Computed values

1. F6MgZr in R-3: DFT-PBEsol unit cell volume (hexagonal axes) 382.2 Å³, number of atoms in the cell 24
2. Li5O5Sb in C2/m: DFT-HSE06 unit-cell volume 212.3 Å³, number of atoms in the cell 22
3. MgSc7 in I4mm: DFT-r2SCAN cell volume 398.9 Å³, number of atoms in the cell 16
4. Cl2Si in Cmcm: r2SCAN+rVV10 unit cell volume (12 atoms) 343.7 Å³
5. NiAs-type MnTe: PET-OMat-S (machine-learned potential) (remark: not the ground state) unit cell volume (4 atoms) 93.02 Å³
6. Cs2TeO2F4 in C2/m: SevenNet-l3i5 (machine-learned potential) cell volume (Z = 2) 383.5 Å³
7. NbTaRu4 in Amm2: DFT-r2SCAN cell volume V 183.8 Å³, number of formula units Z 2, volume per atom 15.32 Å³
8. B3C5Y2 in Amm2: DFT-PBEsol unit-cell volume 195.8 Å³, number of formula units Z 2, volume per atom 9.790 Å³
9. RhSc5Zn4 in P4/mmm: DFT-r2SCAN cell volume V (10 atoms) 180.9 Å³
10. KMgAgTe2 in I-4m2: DFT-PBEsol cell volume V (Z = 2) 297.3 Å³, volume per atom 29.73 Å³
11. ZrS in P4/nmm: DFT-r2SCAN volume of the unit cell (4 atoms) 71.99 Å³
12. Cs2Yb2BiP in P4mm: r2SCAN+rVV10 volume of the unit cell (6 atoms) 229.0 Å³
13. Mo3O4 in I41/amd: r2SCAN+U unit-cell volume 357.6 Å³, number of atoms in the cell 28
14. MgPd4Si3Sr2 in P-4m2: DFT-r2SCAN conventional cell volume 191.5 Å³, number of atoms in the cell 10, volume per atom 19.15 Å³
15. Cu2RbS3 in C2/m: r2SCANh volume of the unit cell 613.0 Å³, number of formula units Z 4
16. BrCdCl2Rb in P4/mmm: r2SCAN+D3(BJ) unit cell volume 146.9 Å³, number of atoms in the cell 5
17. LiNaO2Zn in P3m1: MACE-MPA-0 (machine-learned potential) unit cell volume 56.29 Å³, number of formula units Z 1
18. CdHgSeTe in R3m: Stillinger-Weber (force field) cell volume (hexagonal axes) 368.1 Å³, number of formula units Z 3, volume per atom 30.68 Å³
19. LiAlO2 in Pna21: optPBE-vdW cell volume 166.0 Å³, number of atoms in the cell 16, volume per atom 10.37 Å³
20. AlAsGaSb in P3m1: PET-OMAD-S (machine-learned potential) volume of the conventional unit cell 102.4 Å³, number of atoms in the cell 4
21. CaRu2SiGe in I4mm: SevenNet-l3i5 (machine-learned potential) cell volume V 178.6 Å³, number of formula units Z 2, volume per atom 17.86 Å³
22. IrS2Tl in R-3m: r2SCAN+rVV10 cell volume V (hexagonal axes) 242.2 Å³, number of atoms in the cell 12, volume per atom 20.18 Å³
23. YAl2N3 in P-3m1: MACE-MPA-0 (machine-learned potential) volume of the conventional unit cell (6 atoms) 63.20 Å³, volume per atom 10.53 Å³
24. Cd3Zr in P4/mmm: PET-OMat-S (machine-learned potential) unit cell volume 86.90 Å³, number of formula units Z 1
25. GePdZr2 in P4/mmm: DFT-PBEsol conventional cell volume (4 atoms) 71.28 Å³, volume per atom 17.82 Å³
26. AuCuAl4 in Cccm: DFT-PBEsol unit cell volume (24 atoms) 379.9 Å³
27. ScTi2Al4 in I4/mmm: DFT-r2SCAN unit cell volume (Z = 2) 244.1 Å³, volume per atom 17.44 Å³
28. CuPRu in F-43m: optB88-vdW volume of the conventional unit cell (Z = 4) 168.1 Å³
29. Ge2Si in I41/amd: optB86b-vdW cell volume 270.6 Å³, number of atoms in the cell 12
30. AlCaLu3O9Si in P21/c: DFT-r2SCAN cell volume (Z = 4) 778.8 Å³, volume per atom 12.98 Å³
31. CHfMoN in P3m1: PET-OMat-S (machine-learned potential) conventional cell volume (Z = 1) 44.85 Å³
32. Ag2Au2BaCa in P-3m1: DFT-HSE06 conventional cell volume (6 atoms) 158.7 Å³